Compound  Symmetry  Method  Wavelength of the reflectance dip [nm]  Minimum reflectance of the dip [%]
orthorhombic LaCo2B6  Immm, orthorhombic  DFT (r2SCAN)  420  38
La2RhGe  P21/m  DFT (r2SCAN)  480  44
CaMgGa  P-62m  DFT (r2SCAN)  540  58
Sr2MgPt4As3  P-4m2  DFT (r2SCAN)  410  32
orthorhombic Ca2SnN2  Cmce, orthorhombic  DFT (r2SCAN)  700  19
Sr5SnGe2  I4/mcm  DFT (r2SCAN)  720  37
Hf3ZrSi2  Fmm2  DFT (r2SCAN)  480  45
cubic La6Bi2ON  Fm-3m, cubic  r2SCAN+rVV10  520  20